{"compound": "Ti4C3Te", "space_group": "#194", "method": "a learned potential, on a structure that the potential relaxed and DFT didn't", "MLIP-relaxed volume (no DFT relaxation) [Å³ per atom]": 12.32, "ΔEf with both energy and relaxation from an ML potential instead of DFT [eV atom⁻¹]": -0.810, "ML-potential decomposition energy (negative if stable, structure relaxed by the potential and not by DFT) [meV atom⁻¹]": 81}